Simulation summary

compound	symmetry	functional	result
Al1 Ce1 Co1 Ni1	P63mc	r2SCAN	conventional cell volume (8 atoms) 135.1 Å³
Ge3 Ni4 Si1 Sr2	Amm2	r2SCAN	conventional cell volume 351.0 Å³; number of formula units Z 2
Ba1 F1 Ge1 K1 O3	P-6m2	SevenNet-0 (machine-learned potential)	conventional cell volume (7 atoms) 155.9 Å³
Hg1 S1 Se1 Zn1	P3m1	LDA	conventional cell volume 92.02 Å³; number of formula units Z 1